DFT results

glassy Se57Si33Te10 by r2SCAN+rVV10 (remark: a learned potential made the glass) => material density 3.414 g cm⁻³, modulus of elasticity in tension 13.638 GPa, CN_avg 2.667, average bond length 2.328 angstrom, energy of formation from the elements -0.333 eV atom⁻¹
In3O [P-3m1, trigonal] by r²SCAN => D_calc 7.05 g cm⁻³, cohesive energy per atom 3.25 eV atom⁻¹, density of states at the Fermi level 0.31 per eV per atom
MnTaNbO6 [P2_12_12, orthorhombic] by r2SCAN+U => D_calc 6.63 g cm⁻³, formation energy with respect to competing phases 0 meV/atom
LuBi2O4Br [P4/mmm, tetragonal] by r²SCAN => D_calc 8.94 g cm⁻³, formation energy with respect to competing phases -49 meV/atom, cohesive energy per atom 4.85 eV atom⁻¹
Cs3Br2I [P-3m1, trigonal] by HSE => D_calc 3.592 g cm⁻³, mean distance to the closest neighbouring atom 3.726 angstrom, a-axis lattice constant 5.298 angstrom, c lattice constant 13.04 angstrom, ⟨d⟩ from the Br site to its 6 NNs 3.698 angstrom
Zr6Cr7 [R-3m, rhombohedral] by GGA-PBEsol => D_calc 7.34 g cm⁻³, formation energy with respect to competing phases 91 meV/atom, density of states at the Fermi level 1.07 per eV per atom
MoCr2MnAl2 [P4mm] by r²SCAN => D_calc 6.12 g cm⁻³, formation energy with respect to competing phases 105 meV/atom, cohesive energy per atom 3.95 eV atom⁻¹, density of states at the Fermi level 0.46 per eV per atom
BaAg2GeS4 [P3_121, trigonal] by r²SCAN => D_calc 4.68 g cm⁻³, formation energy with respect to competing phases -29 meV/atom, cohesive energy per atom 3.85 eV atom⁻¹ [experiment: BaAg2GeS4 (tetragonal, I-42m): density = 4.898 g/cm³ (calculated from X-ray cell)]
glassy In0.42Sn0.27Ge0.18Zr0.13O1.79 by r2SCAN+rVV10 (remark: a learned potential made the glass) => material density 6.16 g cm⁻³
glassy Zn0.64In0.36O1.18 by r2SCAN+rVV10 (remark: a learned potential made the glass) => material density 6.134 g cm⁻³, modulus of elasticity in tension 96.262 GPa, average cation CN 4.619, average bond length 2.054 angstrom, energy of formation from the elements -1.625 eV atom⁻¹
chalcopyrite ZnGeSb2 [I-42d, tetragonal] by r2SCAN+rVV10 => D_calc 5.65 g cm⁻³, formation energy with respect to competing phases 15 meV/atom, cohesive energy per atom 2.86 eV atom⁻¹
shandite-type Ni3In2Se2 by r²SCAN => D_calc 7.80 g cm⁻³, formation energy with respect to competing phases 27 meV/atom, cohesive energy per atom 3.76 eV atom⁻¹, density of states at the Fermi level 0.53 per eV per atom
K2InGaS4 [P1, triclinic], 2 + 2 superlattice by r²SCAN => D_calc 2.528 g cm⁻³, mean distance to the closest neighbouring atom 2.537 angstrom, a-axis lattice constant 7.003 angstrom, unit-cell parameter b 7.006 angstrom, c lattice constant 12.45 angstrom, average bond length from In to its 4 closest atoms 2.477 angstrom
amorphous W53Zr28Al14Cu5 by r²SCAN (remark: a learned potential made the glass) => material density 12.0 g cm⁻³
CrS2 [Fmm2, orthorhombic] by r2SCAN+D3(BJ) => D_calc 3.946 g cm⁻³, mean distance to the closest neighbouring atom 2.274 angstrom, a-axis lattice constant 3.037 angstrom, unit-cell parameter b 12.28 angstrom, c lattice constant 5.239 angstrom, ⟨d⟩ from the Cr site to its 6 NNs 2.276 angstrom
amorphous Sb47S37Te16 by r2SCAN+rVV10 (remark: a learned potential made the glass) => material density 4.890 g cm⁻³, modulus of elasticity in tension 20.529 GPa, CN_avg 2.563, average bond length 2.655 angstrom, energy of formation from the elements -0.104 eV atom⁻¹